Computed values

According to PET-MAD-S 1.6 (machine-learned potential), graphitic ZnO has a unit cell volume of 45.08 Å³ and a number of formula units Z of 2.
According to MS1, La2PtCu (Amm2) has a unit cell volume of 198.2 Å³ and a number of formula units Z of 2.
At the HSE06 level, Pt4Pd6LiAu (I4/mmm) shows a conventional cell volume (24 atoms) of 359.3 Å³ and a volume per atom of 14.97 Å³.
According to MS1, TiRuRhB (F-43m) has a unit cell volume of 193.3 Å³ and a number of formula units Z of 4.
At the r²SCAN+rVV10 level, KLi3CuBr5 (P2_1) shows a volume of the conventional unit cell of 539.8 Å³ and a number of formula units Z of 2.
At the PBEsol level, CsCl-type InP shows a unit cell volume of 38.96 Å³, a number of formula units Z of 1 and a volume per atom of 19.48 Å³.
According to PBEsol, Cd4MgZnSe5Te (Cm) has a volume of the unit cell of 667.0 Å³, a number of atoms in the cell of 24 and a volume per atom of 27.79 Å³.
According to PBEsol, NaCaLaBr6 (P3) has a unit cell volume of 244.8 Å³ and a number of formula units Z of 1.
At the rev-vdW-DF2 level, Ge4SSeTe2 (P1) shows a cell volume V of 403.5 Å³ and a number of formula units Z of 2.
According to r2SCAN, NdZn4SbAs3 (R3m) has a unit cell volume (hexagonal axes, Z = 3) of 621.8 Å³.
At the r2SCAN level, Y3Ga4Ge2 (P-62m) shows a cell volume of 182.8 Å³, a number of atoms in the cell of 9 and a volume per atom of 20.31 Å³.
At the PBE level, Cs2AgGaCl6 (P-3m1) shows a unit cell volume (10 atoms) of 317.5 Å³.
According to PET-MAD-S 1.6 (machine-learned potential), α-CsPbBr3 has a cell volume of 209.3 Å³ and a number of formula units Z of 1.
At the vdW-DF-C09 level, CaAg (Cmcm) shows a unit cell volume (8 atoms) of 204.8 Å³ and a volume per atom of 25.59 Å³.
According to HSE06+D3, BaZr2SnSe6 (P21/m) has a volume of the conventional unit cell (20 atoms) of 500.2 Å³ and a volume per atom of 25.01 Å³.
At the r2SCAN level, TiSi3O8 (C2/m) shows a cell volume of 202.4 Å³, a number of atoms in the cell of 24 and a volume per atom of 8.431 Å³.